DFT results

## zincblende Si$_{0.5}$Ge$_{0.5}$
GFN1-xTB (tight binding) results
unit cell volume: 185.1 Å³
number of atoms in the cell: 8
volume per atom: 23.14 Å³

## LiCa$_{3}$Y$_{4}$Ir$_{16}$ (P$\bar{4}$3m, #215)
DFT (r2SCAN) results
unit cell volume: 421.9 Å³
number of atoms in the cell: 24

## InB$_{3}$N$_{2}$Sb$_{2}$ (P$\bar{4}$m2, #115)
MS0 results
unit cell volume: 114.7 Å³
number of formula units Z: 1

## NpPd2Si2 (I4/mmm)
DFT (PBE) results
unit cell volume: 171.6 Å³
number of formula units Z: 2

## CaWS$_{4}$ (I4$_{1}$/a, #88)
hybrid DFT (HSE06) results
unit cell volume (24 atoms): 590.9 Å³
volume per atom: 24.62 Å³

## AgAl$_{3}$ (I4/mmm, #139)
PET-OMat-S (machine-learned potential) results
unit cell volume (8 atoms): 136.0 Å³

## Co5NiTe8 (F-43m)
DFT (PBEsol) results
unit cell volume (Z = 4): 1127 Å³

## ZrSSe (C2/m, #12)
optPBE-vdW results
unit cell volume: 310.6 Å³
number of formula units Z: 4

## ordered In$_{0.5}$Ga$_{0.5}$AlSe$_{3}$ (Pm, #6)
DFT (PBEsol) results
unit cell volume: 258.4 Å³
number of atoms in the cell: 10
volume per atom: 25.84 Å³

## Ni$_{12}$AlSi$_{3}$ (P4/mmm, #123)
mBEEF results
unit cell volume: 166.0 Å³
number of formula units Z: 1

## cubic magnesium silicide
DFT (PBEsol) results
unit cell volume (Z = 4): 253.0 Å³

## TiNb$_{2}$V (F$\bar{4}$3m, #216)
DFT (PBEsol) results
unit cell volume: 257.8 Å³
number of atoms in the cell: 16

## Ba$_{2}$SrW$_{2}$O$_{9}$ (R$\bar{3}$m, #166)
DFT (LDA) results
unit cell volume (hexagonal axes, Z = 3): 555.0 Å³

## Cd$_{4}$TeS$_{3}$ (P$\bar{4}$3m, #215)
Stillinger-Weber (force field) results
unit cell volume: 215.7 Å³
number of formula units Z: 1
volume per atom: 26.96 Å³

## NbTeI3 (P2/c)
r2SCAN+D3 results
unit cell volume: 718.4 Å³
number of formula units Z: 4
volume per atom: 35.92 Å³

## Ga6Te3SeS2 (Cm)
PET-OMat-S+D3(BJ) (machine-learned potential) results
unit cell volume (24 atoms): 641.9 Å³